GaZr$_{3}$N$_{2}$ (P6$_{3}$/mmc, no. 194) / r²SCAN / total spin moment per formula unit 0.00 μB
MoO2 (Pnma) / r²SCAN / total spin moment per formula unit 0.00 μB
Ba$_{2}$SiTe$_{4}$ (P2$_{1}$/m, no. 11) / r2SCAN+rVV10 / total spin moment per formula unit 0.00 μB
V$_{6}$AlP (Pm$\bar{3}$, no. 200) / r²SCAN / total spin moment per formula unit 1.25 μB